tetragonal Ti2Co3Al (space group P4/mmm)
functional: DFT-r2SCAN
unit-cell volume (Z = 1): 76.27 Å³

tetragonal Ti7Mn8AlH2 (space group P4/mmm)
functional: DFT-r2SCAN
volume of the conventional unit cell (Z = 1): 232.9 Å³

orthorhombic Au3TaSe2Te2 (space group Cmm2)
functional: DFT-PBEsol
cell volume V: 453.5 Å³
number of formula units Z: 2

monoclinic In2Ga2AsSbP2 (space group Pm)
functional: PET-OMAD-S (machine-learned potential)
unit-cell volume: 202.6 Å³
number of formula units Z: 1

monoclinic NbWCN (space group Pm)
functional: DFT-r2SCAN
volume of the unit cell (8 atoms): 85.39 Å³

monoclinic W2As3 (space group C2/m)
functional: DFT-r2SCAN
unit cell volume: 350.2 Å³
number of formula units Z: 4

tetragonal Al3Au4Zn (space group P4/mmm)
functional: PET-MAD-S 1.6 (machine-learned potential)
unit cell volume (Z = 1): 128.6 Å³
volume per atom: 16.07 Å³

monoclinic Cs2Hg3F8 (space group C2/m)
functional: DFT-r2SCAN
volume of the conventional unit cell: 575.1 Å³
number of atoms in the cell: 26

CdScAsSe (space group R3m)
functional: PET-OMat-S (machine-learned potential)
volume of the conventional unit cell (hexagonal axes, Z = 3): 351.5 Å³
volume per atom: 29.29 Å³

monoclinic Tl2Ba4O6(CO3) (space group Cm)
functional: DFT-r2SCAN
unit cell volume: 557.4 Å³
number of formula units Z: 2
volume per atom: 17.42 Å³

ZrSCl (space group I-4m2)
functional: DFT-r2SCAN
volume of the unit cell: 577.4 Å³
number of formula units Z: 8

monoclinic Ta5WN3 (space group Cm)
functional: DFT-r2SCAN
cell volume: 236.7 Å³
number of atoms in the cell: 18
volume per atom: 13.15 Å³

tetragonal Ti8Mo2CuNi (space group I4/mmm)
functional: PET-OMat-S (machine-learned potential)
unit cell volume (Z = 2): 375.4 Å³
volume per atom: 15.64 Å³

antifluorite Rb2S (space group Fm-3m)
functional: DFT-r2SCAN
unit cell volume (12 atoms): 469.9 Å³
volume per atom: 39.16 Å³

2H-copper(I) gallium oxide (space group P6_3/mmc)
functional: DFT-PBEsol
cell volume: 87.53 Å³
number of formula units Z: 2

cubic ZrW2 (space group Fd-3m)
functional: PET-OMat-S (machine-learned potential)
unit cell volume (Z = 8): 450.1 Å³
volume per atom: 18.76 Å³

CaFeCrO4 (space group Imma)
functional: DFT-PBE
cell volume V (Z = 4): 329.6 Å³

monoclinic Zr2Rh3Zn2 (space group C2/m)
functional: DFT-r2SCAN
volume of the unit cell (14 atoms): 228.3 Å³
volume per atom: 16.31 Å³

SrGe2Br5Cl (space group Cm)
functional: DFT-PBEsol
unit cell volume (Z = 2): 580.9 Å³
volume per atom: 32.27 Å³

triclinic Cu7Mn11O24 (space group P1)
functional: r2SCAN+U
volume of the unit cell (Z = 1): 438.9 Å³
volume per atom: 10.45 Å³

tetragonal ThRu3 (space group P4/mbm)
functional: DFT-r2SCAN
conventional cell volume: 428.4 Å³
number of atoms in the cell: 24
volume per atom: 17.85 Å³

LaNdAl2O6 (space group P4/nbm)
functional: DFT-r2SCAN
conventional cell volume (20 atoms): 215.0 Å³
volume per atom: 10.75 Å³

trigonal CsSrBiBr6 (space group P-31c)
functional: DFT-PBEsol
unit-cell volume (18 atoms): 785.4 Å³
volume per atom: 43.63 Å³

cubic trilithium vanadate (space group P-43n)
functional: DFT-r2SCAN
conventional cell volume (Z = 2): 163.2 Å³

cubic CaCu4In (space group F-43m)
functional: DFT-r2SCAN
unit cell volume: 372.7 Å³
number of formula units Z: 4

rhombohedral AlB4P3As2 (space group R3m)
functional: GFN1-xTB (tight binding)
unit cell volume (hexagonal axes, Z = 3): 423.4 Å³

rhombohedral ordered Cd0.4Hg0.6Se (space group R3m)
functional: DFT-PBEsol
cell volume (hexagonal axes, 30 atoms): 861.3 Å³
volume per atom: 28.71 Å³

cubic HfPtCu4 (space group F-43m)
functional: SCAN
conventional cell volume (24 atoms): 312.0 Å³

CrB-type NbB (space group Cmcm)
functional: revPBE
conventional cell volume: 92.72 Å³
number of formula units Z: 4

orthorhombic Zn4Ga3 (space group Immm)
functional: DFT-r2SCAN
cell volume V: 218.5 Å³
number of formula units Z: 2

tetragonal Zr4N3 (space group I4/mmm)
functional: r2SCAN+D3(BJ)
unit-cell volume: 191.8 Å³
number of atoms in the cell: 14

TaTi2N3 (space group P31m)
functional: DFT-r2SCAN
unit cell volume (12 atoms): 149.2 Å³